First-principles data

| formula | symmetry | functional | result |
|---|---|---|---|
| Hf1 Mn1 O6 Sr2 | I4/m, #87 | r2SCAN+U | energy above hull 0.0 meV/atom; density 6.83 g/cm³; formation energy with spin-orbit coupling -3.147 eV/atom |
| SmMo6S8 | R-3 | r2SCAN | states at the Fermi level 0.38 per eV per atom |